Compound & Space group & Case & Method & Remark & Result \\
\hline
FeSb2O3Br2 & P-1 & - & HSE06 & - & calculated E$_{g}$^dir 2.90 eV; calculated energy gap including spin-orbit interaction 2.83 eV \\
Rb$_{2}$KCu$_{2}$Cl$_{7}$ & I4/mmm, No. 139 & - & r2SCAN & - & Curie-Weiss temperature θ$_{CW}$ -109 K \\
Y$_{3}$GaO & Pnma, No. 62 & - & r2SCAN & - & calculated band gap E$_{g}$ 0.00 eV \\
Mg30CrSnO32 & P4/mmm & - & r2SCAN+U shifted to the HSE06 gap & - & RI (long-wavelength limit) 1.77; electronic dielectric constant 3.12; real part of the complex refractive index at 589 nm 1.80; optical anisotropy Δn in the long-wavelength limit 0.044; birefringence value (Δn) at λ = 589 nm 0.065; constringence 26 \\
V$_{2}$O$_{2}$(AsO$_{4}$) & P2$_{1}$2$_{1}$2$_{1}$, No. 19 & - & r2SCAN+U & - & ΔE$_{hull}$ 0.0 meV atom⁻¹; volumetric mass density 4.55 g/cm3 \\
La$_{4}$N$_{2}$O$_{3}$ & C2/m, No. 12 & - & PBEsol & - & calculated band gap E$_{g}$ 1.54 eV \\
K$_{2}$TlAlO$_{4}$ & I$\bar{4}$, No. 82 & - & r2SCAN & - & n(Al 3p) per atom summed over filled states 0.7; VBM-referenced center of mass of the occupied Al 3p partial DOS -2.20 eV; n(O 2p) per atom summed over filled states 5.1; VBM-referenced center of mass of the occupied O 2p partial DOS -1.35 eV \\
RbFe2Se3 & Cmcm & - & r2SCAN+rVV10 & without LO-TO splitting & ω$_{max}$(Γ) 315 cm-1 \\
LiSmPd$_{2}$P$_{2}$ & P$\bar{3}$m1, No. 164 & - & r2SCAN+SOC & - & N(E) within ~0.2 eV of E$_{F}$ 1.008 states/eV per atom; maximum local spin moment 5.154 μB; max. abs. orbital moment on a single atom 0.424 μB \\
CaMnGe2O7 & C2 & - & r2SCAN+U & - & m$_{h}$* along b 2.9 m0; effective mass of holes at 4° to the ab-plane normal 6.1 m0; hole effective mass m$_{h}$* at 4° from [100] 15 m0 \\
HgBr2 & P-3m1 & electrons & r2SCAN + spin-orbit coupling & - & peak thermoelectric power factor per relaxation time at 300 K 2.1 ×10¹⁰ W/(m K² s); peak thermoelectric power factor per relaxation time at 600 K 14 ×10¹⁰ W/(m K² s); peak thermoelectric power factor per relaxation time at 900 K 35 ×10¹⁰ W/(m K² s) \\
ordered Ba$_{0.25}$Sr$_{0.75}$ZrO$_{3}$ & Pm, No. 6 & - & r2SCAN & signs depend on the cell's orientation & piezoelectric strain coefficient d$_{31}$ -1.9 pC/N; piezoelectric strain coefficient d$_{32}$ 0.0 pC/N; piezoelectric strain coefficient d$_{33}$ 1.9 pC/N; piezoelectric strain coefficient d$_{35}$ -0.4 pC/N \\
interface of β-AlIn$_{0.25}$Ga$_{0.75}$O$_{3}$ with β-Al$_{0.5}$In$_{0.25}$Ga$_{1.25}$O$_{3}$ on β-Ga$_{2}$O$_{3}$(001) & - & - & a dielectric-dependent hybrid + spin-orbit coupling & this method failed a lab check: barrier for holes & valence band offset (β-AlIn$_{0.25}$Ga$_{0.75}$O$_{3}$ relative to β-Al$_{0.5}$In$_{0.25}$Ga$_{1.25}$O$_{3}$) -0.199 eV \\
Ba(NO$_{3}$)Cl & Pnma, No. 62 & point defect F$_\text{O}$, Wyckoff position 8d at (0.07, 0.55, 0.35), chemical potentials set by the host's decomposition phases & r2SCAN with HSE06 band edges & further charges may be stable & defect formation enthalpy with the Fermi energy at midgap 2.07 eV \\
interface of Si with Ge$_{0.96875}$Sn$_{0.03125}$ on Si$_{0.95}$Ge$_{0.05}$(001) & - & - & HSE06 + spin-orbit coupling & - & conduction band offset (Ge$_{0.96875}$Sn$_{0.03125}$ relative to Si) 0.409 eV; valence band offset (Si relative to Ge$_{0.96875}$Sn$_{0.03125}$) -1.10 eV; calculated energy gap of Si 1.09 eV; calculated energy gap of Ge$_{0.96875}$Sn$_{0.03125}$ 0.395 eV \\
AsN2Se2 & C2/m & - & r2SCAN+rVV10 & - & abs. cross section per particle volume (small sphere in water, 400–700 nm) 4.9 μm²/μm³; abs. cross section per particle volume (small sphere in water, 700–1350 nm) 7.8 μm²/μm³ \\